[PBE] TiWNb5Ru7 [Amm2]: volume of the conventional unit cell (28 atoms) = 440.9 Å³, volume per atom = 15.75 Å³
[SevenNet-l3i5 (machine-learned potential)] Ba2SrCdFe2O6 [C2/m]: unit cell volume (Z = 2) = 388.8 Å³
[r2SCAN] Ba2Mn3GaGeAs3 [P1]: volume of the unit cell = 235.5 Å³, number of formula units Z = 1, volume per atom = 23.55 Å³
[HSE06] LuCu₆Se₈ [Fm3̄m]: volume of the unit cell = 1582 Å³, number of formula units Z = 4
[r2SCAN] HfTe [P4/nmm]: unit cell volume = 103.2 Å³, number of atoms in the cell = 4
[TPSS] HfMoN2 [P-3m1]: unit cell volume = 43.80 Å³, number of atoms in the cell = 4, volume per atom = 10.95 Å³
[PBE] Tl3GaF6 [P21/c]: cell volume = 386.4 Å³, number of atoms in the cell = 20
[PBE] In₄PAs₂Sb [Pm]: cell volume V = 243.2 Å³, number of formula units Z = 1
[r2SCAN] Zr₂NbSi₂ [P4/mbm]: unit cell volume (Z = 2) = 177.4 Å³
[HSE06] LiY₇Ni₇TiF₄₀ [P1]: conventional cell volume (56 atoms) = 789.0 Å³
[PBEsol] SrNi₂P₂ [I4/mmm]: cell volume (10 atoms) = 159.3 Å³
[HSE06+D3] SnP2Se3S3 [R3]: unit-cell volume (hexagonal axes) = 623.2 Å³, number of formula units Z = 3